First-principles data

compound  experiment  functional  calculated lowest direct bandgap [eV]
chalcopyrite Ga2AsP  GaP0.5As0.5 (alloy, F-43m): smallest direct gap = 2.04 eV (polycrystal, 1e+17 carriers per cm³, 300 K, electroreflectance)  HSE06 hybrid DFT  2.05